Computed values

CoRuHfSi in No. 216
functional: PBEsol
unit cell volume (16 atoms): 218.8 Å³

Sn2TiS4Se2 in No. 8
functional: PET-MAD-S 1.6+D3(BJ) (machine-learned potential)
unit cell volume: 416.0 Å³
number of formula units Z: 2
volume per atom: 23.11 Å³

HfZrSn2O8 in I-4
functional: LDA
unit cell volume (24 atoms): 266.8 Å³

KSbS2 in C2/c
functional: r2SCAN
unit cell volume: 477.9 Å³
number of atoms in the cell: 16
volume per atom: 29.87 Å³

TiAl2BaO6 in No. 123
functional: SevenNet-0 (machine-learned potential)
unit cell volume (10 atoms): 106.7 Å³
volume per atom: 10.67 Å³

CuSbF7 in No. 74
functional: r2SCAN
unit cell volume (Z = 4): 563.8 Å³

Be13Se15 in Cm
functional: r²SCAN+rVV10
unit cell volume: 1009 Å³
number of formula units Z: 2

ordered Ga0.5Al0.5Sb in No. 160
functional: PBEsol
unit cell volume (hexagonal axes): 346.2 Å³
number of atoms in the cell: 12
volume per atom: 28.85 Å³